Computed values

## β-Fe$_2$PO$_5$
DFT (PBEsol) results
remark: not the ground state
heat of formation: -1.7 eV/atom

## CaCuMg6O8 (space group P4/mmm)
r2SCAN+U results
heat of formation: -2.7 eV/atom

## In1 Pd1 Ti1 Zn1 (space group No. 216)
r2SCAN meta-GGA results
heat of formation: -0.4 eV/atom

## Hg11 Mg4 Se16 Ti1 (space group No. 121)
r2SCAN+rVV10 results
heat of formation: -0.6 eV/atom

## InI (space group Cmcm)
vdW-DF-cx results
heat of formation: -0.5 eV/atom
experiment: formation enthalpy = -116.3 kJ/mol (298 K)

## Cd6 S1 Se4 Te1 (space group No. 156)
DFT (PBEsol) results
heat of formation: -0.5 eV/atom

## YReB2 (space group Pnma)
r2SCAN meta-GGA results
heat of formation: -0.6 eV/atom

## Ag1 Au6 Pd1 (space group No. 139)
PET-MAD-S 1.6 (machine-learned potential) results
heat of formation: 0.0 eV/atom

## F6 Rb2 U1 (space group No. 63)
r2SCAN+U results
heat of formation: -3.6 eV/atom

## Bi3 Ge1 Zr5 (space group No. 193)
r2SCAN meta-GGA results
heat of formation: -0.6 eV/atom

## Sc13 Zr3 (space group No. 38)
r2SCAN meta-GGA results
heat of formation: 0.1 eV/atom

## Si1 Sn5 (space group No. 189)
PET-MAD-S 1.6 (machine-learned potential) results
heat of formation: 0.4 eV/atom

## C1 Si6 Sn1 (space group No. 8)
TPSS results
remark: doubtful: it includes the strain energy of another functional's geometry
heat of formation: 0.3 eV/atom

## Ge2 Sb2 Se4 Te1 (space group No. 164)
HSE06+D3 results
heat of formation: -0.2 eV/atom

## Pb1 S1 Se1 Zn1 (space group No. 160)
SCAN results
remark: doubtful: it includes the strain energy of another functional's geometry
heat of formation: -0.6 eV/atom

## Ge5 Yb3 (space group No. 189)
r2SCAN meta-GGA results
heat of formation: -0.7 eV/atom

## Bi2 Se2 Te1 (space group No. 71)
r2SCAN meta-GGA results
heat of formation: -0.3 eV/atom
experiment: Bi2 Se2 Te1 (R-3m): formation enthalpy = -128 kJ/mol

## In1 N6 P4 (space group No. 12)
r2SCAN meta-GGA results
heat of formation: -0.4 eV/atom

## As4 Nb2 O11 (space group No. 2)
r2SCAN meta-GGA results
heat of formation: -1.9 eV/atom

## Ba2Ag5Zn3 (space group P-4m2)
r2SCAN meta-GGA results
heat of formation: -0.2 eV/atom

## Cl1 Rb1 Se2 Th1 (space group No. 11)
r2SCAN+rVV10 results
heat of formation: -2.1 eV/atom

## Ru1 Se1 Zr6 (space group No. 2)
r2SCAN meta-GGA results
heat of formation: -0.4 eV/atom

## O11 Ru4 Sr4 (space group No. 6)
r2SCAN meta-GGA results
heat of formation: -2.0 eV/atom

## Ga4 In2 Sr3 (space group No. 12)
r2SCAN meta-GGA results
heat of formation: -0.6 eV/atom

## Fe1 O3 Si1 (space group No. 61)
r2SCANh results
heat of formation: -2.4 eV/atom
experiment: formation enthalpy = -2390.4 kJ/mol for Fe2Si2O6 (ferrosilite, 298 K)

## La2TaN3O (space group Immm)
r2SCAN meta-GGA results
heat of formation: -2.0 eV/atom

## Ag1 Al2 Au1 Te4 (space group No. 121)
r2SCAN+rVV10 results
heat of formation: -0.3 eV/atom

## ordered CuGa$_{0.5}$Al$_{0.5}$ (space group No. 12)
r2SCAN meta-GGA results
heat of formation: -0.1 eV/atom

## B1 Fe2 (space group No. 140)
PET-OMat-S (machine-learned potential) results
heat of formation: -0.3 eV/atom
experiment: formation enthalpy = -17 kcal/mol (298 K)

## AlB2-type ScB$_2$
DFT (PBE) results
heat of formation: -0.8 eV/atom
experiment: formation enthalpy = -63.3 kcal/mol, or -0.915 eV/atom (298 K)

## Bi2 K1 Mg2 Na1 (space group No. 99)
AM05 results
heat of formation: -0.4 eV/atom

## Hf6 O1 Zn6 (space group No. 227)
r2SCAN meta-GGA results
heat of formation: -0.7 eV/atom